crystal & space group & theory & result & observed \\
\hline
Zr6InBi2 & P-62m & r2SCAN & formation energy relative to the convex hull 13 meV atom⁻¹; crystal binding energy relative to isolated atoms 4.95 eV/atom; electronic density of states at the Fermi level N(E_F) 0.34 per eV per atom; unenhanced Sommerfeld coefficient γ 7.29 mJ/(mol K²); calculated density 8.40 g cm⁻³; E_form (SOC) -0.367 eV/atom & - \\
Co8Pt & I4/mmm & r2SCAN & formation energy relative to the convex hull 35 meV atom⁻¹; crystal binding energy relative to isolated atoms 4.85 eV/atom; electronic density of states at the Fermi level N(E_F) 0.71 per eV per atom; unenhanced Sommerfeld coefficient γ 15.12 mJ/(mol K²); calculated density 10.74 g cm⁻³; E_form (SOC) -0.016 eV/atom & - \\
FePd6Bi & Fm-3m & r2SCAN & formation energy relative to the convex hull 41 meV atom⁻¹; crystal binding energy relative to isolated atoms 4.10 eV/atom; electronic density of states at the Fermi level N(E_F) 0.18 per eV per atom; unenhanced Sommerfeld coefficient γ 3.44 mJ/(mol K²); calculated density 11.87 g cm⁻³; E_form (SOC) -0.126 eV/atom & - \\
BaAg2Sn2 & I4/mmm & r2SCAN & formation energy relative to the convex hull 94 meV atom⁻¹; crystal binding energy relative to isolated atoms 3.20 eV/atom; electronic density of states at the Fermi level N(E_F) 0.50 per eV per atom; unenhanced Sommerfeld coefficient γ 5.85 mJ/(mol K²); calculated density 7.20 g cm⁻³; E_form (SOC) -0.338 eV/atom & density 7.47 g/cm³ (ThCr2Si2 type, X-ray density, X-ray diffraction) \\
BaMg2S3 & Immm & PBEsol & lowest zone-center optical phonon frequency (negative if imaginary) 71.01 cm-1; average electronic part of the relative permittivity 5.230; direction-averaged CLTE at room temperature 14.83 ppm/°C; heat-capacity-weighted average of the mode Grüneisen parameters at room temperature 1.532; heat capacity at room temperature under constant pressure 139.80 J/(mol K); entropy S at T = 298.15 K 184.26 J/(mol K) & - \\
BiSb3 & Pmm2 & r2SCAN+rVV10 & formation energy relative to the convex hull 15 meV atom⁻¹; crystal binding energy relative to isolated atoms 2.73 eV/atom; electronic density of states at the Fermi level N(E_F) 0.07 per eV per atom; unenhanced Sommerfeld coefficient γ 0.64 mJ/(mol K²); calculated density 7.48 g cm⁻³; E_form (SOC) 0.024 eV/atom & - \\
La2SnO4 & C2/c & PET-MAD, harmonic, on a structure that the potential relaxed and DFT didn't & upper-to-lower edge frequency ratio of the lowest phonon band gap (machine-learning potential, 1 if no gap) 1; zero-point vibrational energy (ZPVE) from a machine-learning interatomic potential 47.0 meV atom⁻¹; S_vib (298 K, MLIP) 189.0 J/(mol K) & - \\
Au6Ge2Bi & C2/m & r2SCAN & formation energy relative to the convex hull 78 meV atom⁻¹; crystal binding energy relative to isolated atoms 3.32 eV/atom; electronic density of states at the Fermi level N(E_F) 0.35 per eV per atom; unenhanced Sommerfeld coefficient γ 7.47 mJ/(mol K²); calculated density 13.9 g cm⁻³; E_form (SOC) 0.085 eV/atom & - \\
Y4RuZn3 & P4/mmm & PBEsol+DMFT & Sommerfeld constant 15.408 mJ/(mol K²) & - \\
Sc2Ni3Cu4 & Fmmm & r2SCAN & formation energy relative to the convex hull 0.0 meV atom⁻¹; crystal binding energy relative to isolated atoms 4.49 eV/atom; electronic density of states at the Fermi level N(E_F) 0.63 per eV per atom; unenhanced Sommerfeld coefficient γ 13.32 mJ/(mol K²); calculated density 7.33 g cm⁻³ & - \\
Zr3Zn2O & P4132 & r2SCAN & formation energy relative to the convex hull 57 meV atom⁻¹; crystal binding energy relative to isolated atoms 4.94 eV/atom; electronic density of states at the Fermi level N(E_F) 0.69 per eV per atom; unenhanced Sommerfeld coefficient γ 9.72 mJ/(mol K²); calculated density 7.20 g cm⁻³ & - \\
Cu14ZnAs & Amm2 & r2SCAN & formation energy relative to the convex hull 50 meV atom⁻¹; crystal binding energy relative to isolated atoms 3.66 eV/atom; electronic density of states at the Fermi level N(E_F) 0.28 per eV per atom; unenhanced Sommerfeld coefficient γ 10.6 mJ/(mol K²); calculated density 8.98 g cm⁻³ & - \\
half-Heusler HoPtSb & - & r2SCAN & vib. entropy (50 K) 16.5 J/(mol K); vib. entropy (100 K) 48.9 J/(mol K); vib. entropy (200 K) 94.5 J/(mol K); vib. entropy (298 K) 123.0 J/(mol K); vib. entropy (600 K) 174.6 J/(mol K); vib. entropy (1000 K) 212.7 J/(mol K) & - \\
gamma-FeSi2 & - & PBEsol+DMFT at 600 K with a fixed double counting & minimum of the magnetic-ion character at the VBM and at the CBM (DMFT, 0 if gapless or if the gap is set by a wide band) 0.00 %; electronic heat capacity coefficient by DMFT 9.3 mJ/(mol K²) & - \\
Nb3Bi & Pm-3n & PET-OMAD-S (machine-learned potential) & lowest zone-center optical phonon frequency (negative if imaginary) 80.41 cm-1; direction-averaged CLTE at room temperature 8.873 ppm/°C; heat-capacity-weighted average of the mode Grüneisen parameters at room temperature 2.008; heat capacity at room temperature under constant pressure 97.00 J/(mol K); entropy S at T = 298.15 K 142.36 J/(mol K) & - \\
Rb3Na2HgF9 & P-3m1 & r2SCAN & formation energy relative to the convex hull 22 meV atom⁻¹; crystal binding energy relative to isolated atoms 3.21 eV/atom; electronic density of states at the Fermi level N(E_F) 0.57 per eV per atom; unenhanced Sommerfeld coefficient γ 20.1 mJ/(mol K²); calculated density 4.43 g cm⁻³; E_form (SOC) -2.361 eV/atom & - \\